First-principles data

Compound; Space group; Case; Method; Atomic volume [Å³/atom]
Ca4Cu3AuGa2; No. 8; under biaxial strain of -1% in the (001) plane; BEEF-vdW; 22